DFT results

1. cesium terbium zinc selenide CsTbZnSe$_{3}$ [No. 63]: r2SCAN+rVV10 band centre from the valence band top (filled shells, Se 4p) -1.77 eV
2. Li2CdPuCl8 [P2/m]: r2SCAN+U band centre from the valence band top (filled shells, Cl 3p) -1.52 eV
3. barium cerium vanadium sulfide Ba$_{3}$CeVS$_{6}$ [No. 167]: r2SCAN+rVV10 band centre from the valence band top (filled shells, V 3d) -1.40 eV, electrons per atom (filled shells, S 3p) 5.0, band centre from the valence band top (filled shells, S 3p) -2.75 eV
4. rubidium thallium calcium iodide RbTlCaI$_{4}$ [No. 107]: r2SCAN+rVV10 band centre from the valence band top (filled shells, I 5p) -1.14 eV
5. Cd2SiTe4 [I-42m]: r2SCAN+rVV10 band centre from the valence band top (filled shells, Te 5p) -1.99 eV
6. rubidium copper protactinium selenide RbCuPaSe$_{3}$ [No. 63]: r2SCAN+rVV10 band centre from the valence band top (filled shells, Pa 5f) -1.03 eV, electrons per atom (filled shells, Se 4p) 4.6, band centre from the valence band top (filled shells, Se 4p) -3.50 eV
7. rubidium thallium zinc chloride RbTlZn$_{2}$Cl$_{6}$ [No. 15]: r2SCAN+rVV10 band centre from the valence band top (filled shells, Zn 3d) -5.01 eV, electrons per atom (filled shells, Cl 3p) 5.6, band centre from the valence band top (filled shells, Cl 3p) -1.45 eV
8. CsPHS$_{3}$ [No. 8]: r2SCAN+rVV10 band centre from the valence band top (filled shells, S 3p) -2.41 eV
9. copper aluminum telluride CuAl$_{5}$Te$_{8}$ [No. 5]: r2SCAN+rVV10 band centre from the valence band top (filled shells, Te 5p) -2.90 eV
10. Bi$_{3}$Te$_{2}$Cl$_{10}$ [No. 2]: r2SCAN+rVV10 band centre from the valence band top (filled shells, Te 5p) -2.22 eV, electrons per atom (filled shells, Cl 3p) 5.5, band centre from the valence band top (filled shells, Cl 3p) -2.29 eV
11. Rb$_{3}$BAsP [No. 9]: r2SCAN+rVV10 band centre from the valence band top (filled shells, As 4p) -1.32 eV, electrons per atom (filled shells, P 3p) 4.2, band centre from the valence band top (filled shells, P 3p) -1.59 eV
12. BaAgCmSe$_{3}$ [No. 63]: r2SCAN+rVV10 band centre from the valence band top (filled shells, Cm 5f) -2.83 eV, electrons per atom (filled shells, Se 4p) 4.9, band centre from the valence band top (filled shells, Se 4p) -2.13 eV
13. Cs2PaI5Cl [I4mm]: r2SCAN+rVV10 band centre from the valence band top (filled shells, I 5p) -2.75 eV, electrons per atom (filled shells, Cl 3p) 5.4, band centre from the valence band top (filled shells, Cl 3p) -4.11 eV
14. KAg3HfS4 [P-43m]: r2SCAN+rVV10 band centre from the valence band top (filled shells, S 3p) -2.71 eV
15. PuBrCl$_{3}$ [No. 63]: r2SCAN+rVV10 band centre from the valence band top (filled shells, Cl 3p) -2.30 eV
16. BaAu$_{2}$SiSe$_{3}$S [No. 1]: r2SCAN+rVV10 band centre from the valence band top (filled shells, Se 4p) -3.49 eV, electrons per atom (filled shells, S 3p) 4.8, band centre from the valence band top (filled shells, S 3p) -3.88 eV
17. Rb2Pb2AsP [P3m1]: r2SCAN+rVV10 band centre from the valence band top (filled shells, As 4s) -9.98 eV, electrons per atom (filled shells, As 4p) 3.8, band centre from the valence band top (filled shells, As 4p) -1.90 eV, electrons per atom (filled shells, P 3p) 3.9, band centre from the valence band top (filled shells, P 3p) -2.01 eV